First-principles data

According to DFT (r2SCAN), Hf3Zr2Sn (Cmmm) has a resistivity times mean free path along worst axis of 32.3 ×10⁻¹⁶ Ω m².
According to DFT (r2SCAN), Li5Mg7 (C2/m, No. 12) has a resistivity times mean free path along worst axis of 16.0 ×10⁻¹⁶ Ω m².
According to DFT (r2SCAN), CrRuGa (I4mm, No. 107) has a resistivity times mean free path along worst axis of 22.4 ×10⁻¹⁶ Ω m².
According to DFT (r2SCAN), LaNi2Al2 (P4/nmm, No. 129) has a resistivity times mean free path along worst axis of 30.3 ×10⁻¹⁶ Ω m².
At the DFT (r2SCAN) level, Sr2LaPd2 (P4/mbm, No. 127) shows a resistivity times mean free path along worst axis of 29.7 ×10⁻¹⁶ Ω m².
At the DFT (r2SCAN) level, Ag3GaBr2F6 (C2/m, No. 12) shows a resistivity times mean free path along worst axis of 403 ×10⁻¹⁶ Ω m².
According to DFT (r2SCAN), Fe6AlB2 (Immm, No. 71) has a resistivity times mean free path along worst axis of 19.1 ×10⁻¹⁶ Ω m² and a spin polarisation of current of 48 %.
At the DFT (r2SCAN) level, Ti8Ga4CN3 (P-3m1, No. 164) shows a resistivity times mean free path along worst axis of 31.1 ×10⁻¹⁶ Ω m².
According to DFT (r2SCAN), Zr2Ru5AlB2 (P4/mbm, No. 127) has a resistivity times mean free path along worst axis of 23.4 ×10⁻¹⁶ Ω m².
At the r2SCAN+rVV10 level, AgGe3Te4 (Imm2, No. 44) shows a resistivity times mean free path along worst axis of 33.6 ×10⁻¹⁶ Ω m².
According to DFT (r2SCAN), Mg4AgAu (C2/m) has a resistivity times mean free path along worst axis of 16.1 ×10⁻¹⁶ Ω m².
At the DFT (r2SCAN) level, Mo2P3 (C2/m, No. 12) shows a resistivity times mean free path along worst axis of 50.9 ×10⁻¹⁶ Ω m².
At the DFT (r2SCAN) level, Ag5F (Cmmm) shows a resistivity times mean free path along worst axis of 20.8 ×10⁻¹⁶ Ω m².
According to DFT (r2SCAN), InSn4 (Cmmm, No. 65) has a resistivity times mean free path along worst axis of 10.8 ×10⁻¹⁶ Ω m².
At the DFT (r2SCAN) level, Li8AuIn2 (R-3m, No. 166) shows a resistivity times mean free path along worst axis of 24.0 ×10⁻¹⁶ Ω m².
According to DFT (r2SCAN), Ba2PtCu (P21/m, No. 11) has a resistivity times mean free path along worst axis of 30.1 ×10⁻¹⁶ Ω m².
At the DFT (r2SCAN) level, Cu2HgMnSe4 (I-42m, No. 121) shows a resistivity times mean free path along worst axis of 37.9 ×10⁻¹⁶ Ω m² and a spin polarisation of current of 100 %.
According to DFT (r2SCAN), Hf5Sn3N (P63/mcm, No. 193) has a resistivity times mean free path along worst axis of 36.1 ×10⁻¹⁶ Ω m².
At the DFT (r2SCAN) level, Ti8NbMo2 (C2/m, No. 12) shows a resistivity times mean free path along worst axis of 18.2 ×10⁻¹⁶ Ω m².
At the DFT (r2SCAN) level, NpAl4 (Imma, No. 74) shows a resistivity times mean free path along worst axis of 43.2 ×10⁻¹⁶ Ω m².
At the r2SCAN+rVV10 level, Ag2InSiTe4 (Fmm2, No. 42) shows a resistivity times mean free path along worst axis of 253 ×10⁻¹⁶ Ω m².
According to DFT (r2SCAN), Mg4PdPt2Au (R-3m) has a resistivity times mean free path along worst axis of 10.1 ×10⁻¹⁶ Ω m².
At the DFT (r2SCAN) level, BaCaSn3 (P42/mmc, No. 131) shows a resistivity times mean free path along worst axis of 37.7 ×10⁻¹⁶ Ω m².
At the DFT (r2SCAN) level, Mg3Au2Zn2P4 (P-3m1, No. 164) shows a resistivity times mean free path along worst axis of 134 ×10⁻¹⁶ Ω m².